{"compound": "TlAgThSe3", "space_group": "Cmcm", "method": "r²SCAN+rVV10 shifted to the HSE06 gap", "calculated offset of the absorption onset above the band gap [eV]": 0.38, "E_onset (direct absorption, α = 10/μm) [eV]": 3.00, "linear absorption coefficient (direct transitions, 589 nm) [per μm]": 0.00, "ideal solar cell efficiency for a 0.5 μm thick absorber with direct absorption only [%]": 8.1}
{"compound": "BaCu2S2", "space_group": "P-3m1", "method": "r²SCAN shifted to the HSE06 gap", "calculated offset of the absorption onset above the band gap [eV]": 0.24, "E_onset (direct absorption, α = 10/μm) [eV]": 2.63, "linear absorption coefficient (direct transitions, 589 nm) [per μm]": 1.1, "ideal solar cell efficiency for a 0.5 μm thick absorber with direct absorption only [%]": 18.6}
{"compound": "LiMn2SbO6", "space_group": "R3", "method": "r²SCAN+U shifted to the HSE06 gap", "calculated offset of the absorption onset above the band gap [eV]": 0.14, "E_onset (direct absorption, α = 10/μm) [eV]": 2.12, "linear absorption coefficient (direct transitions, 589 nm) [per μm]": 7.6, "ideal solar cell efficiency for a 0.5 μm thick absorber with direct absorption only [%]": 20.0}
{"compound": "Tl3CeSc2S6", "space_group": "C2/m", "method": "r²SCAN+rVV10 shifted to the HSE06 gap", "calculated offset of the absorption onset above the band gap [eV]": 0.62, "E_onset (direct absorption, α = 10/μm) [eV]": 4.19, "linear absorption coefficient (direct transitions, 589 nm) [per μm]": 0.00, "ideal solar cell efficiency for a 0.5 μm thick absorber with direct absorption only [%]": 8.6}
{"compound": "ZnNi2O4", "space_group": "I41/a", "method": "r²SCAN+U shifted to the HSE06 gap", "calculated offset of the absorption onset above the band gap [eV]": 0.42, "E_onset (direct absorption, α = 10/μm) [eV]": 2.20, "linear absorption coefficient (direct transitions, 589 nm) [per μm]": 0.00, "ideal solar cell efficiency for a 0.5 μm thick absorber with direct absorption only [%]": 15.2}
{"compound": "GaGeI", "space_group": "Cmcm", "method": "r²SCAN+rVV10 shifted to the HSE06 gap", "calculated offset of the absorption onset above the band gap [eV]": 0.08, "E_onset (direct absorption, α = 10/μm) [eV]": 1.70, "linear absorption coefficient (direct transitions, 589 nm) [per μm]": 14, "ideal solar cell efficiency for a 0.5 μm thick absorber with direct absorption only [%]": 26.3}
{"compound": "Tl4Ru2OCl10", "space_group": "I4/mmm", "method": "r²SCAN+rVV10 shifted to the HSE06 gap", "calculated offset of the absorption onset above the band gap [eV]": 0.38, "E_onset (direct absorption, α = 10/μm) [eV]": 2.60, "linear absorption coefficient (direct transitions, 589 nm) [per μm]": 0.65, "ideal solar cell efficiency for a 0.5 μm thick absorber with direct absorption only [%]": 17.5}
{"compound": "Ga2S3", "space_group": "C2/m", "method": "r²SCAN+rVV10 shifted to the HSE06 gap", "calculated offset of the absorption onset above the band gap [eV]": 0.32, "E_onset (direct absorption, α = 10/μm) [eV]": 4.21, "linear absorption coefficient (direct transitions, 589 nm) [per μm]": 0.00, "ideal solar cell efficiency for a 0.5 μm thick absorber with direct absorption only [%]": 7.6}